MgZnS2 [P-4m2] by PBEsol -> conventional cell volume (4 atoms) 84.84 Å³
bcc titanium by RPBE -> cell volume 35.63 Å³, number of atoms in the cell 2
LuYAl2O6 [No. 225] by PET-OMat-S+D3(BJ) (machine-learned potential) -> unit cell volume (Z = 4) 395.6 Å³, volume per atom 9.889 Å³
PtAuMg6 [P-6m2] by EAM (force field) -> volume of the unit cell (Z = 1) 162.4 Å³
boron trioxide-I by PBE0 -> cell volume 142.5 Å³, number of formula units Z 3, volume per atom 9.500 Å³
Hf5ZrS2 [No. 5] by SevenNet-0 (machine-learned potential) -> cell volume 331.4 Å³, number of formula units Z 2, volume per atom 20.71 Å³
BaMgAg2Ta2O8 [No. 147] by PBEsol -> conventional cell volume (Z = 1) 201.1 Å³
EuRh2 [No. 227] by r2SCAN -> unit cell volume (24 atoms) 437.4 Å³